Calculated properties

BaGe4O9 (space group P321), interstitial O / DD-RSH-CAM / trap level Et − Ev (+2/+1): 3.19 eV / trap depth Ec − Et (+2/+1): 4.09 eV / trap level Et − Ev (+1/0): 3.24 eV / trap depth Ec − Et (+1/0): 4.04 eV / trap level Et − Ev (0/−2): 4.82 eV / trap depth Ec − Et (0/−2): 2.46 eV
YScO3 (yttrium scandate) (space group Pnma) / DFT (r2SCAN) / Fröhlich effective mass for holes: 1.5 m₀ / electron Fröhlich mass: 3.3 m₀
BiRh2Te3 (space group P-3m1) / r2SCAN+rVV10 / reflectivity at 450 nm: 55 % / reflectivity at 550 nm: 55 % / reflectivity at 633 nm: 54 % / reflectivity at 650 nm: 54 %
henmilite Ca2Cu[B(OH)4]2(OH)4 (space group P-1) / r2SCAN shifted to the HSE06 gap / refractive index in the long-wavelength limit: 1.57 / ε∞: 2.47 / index of refraction at 589 nm: 1.58 / Δn(λ → ∞): 0.039 / Δn at 589 nm: 0.043 / reciprocal dispersive power: 73 [experiment: Ca2Cu(B(OH)4)2(OH)4 (henmilite, P-1): refractive index 1.608 (at 589 nm, middle principal value)]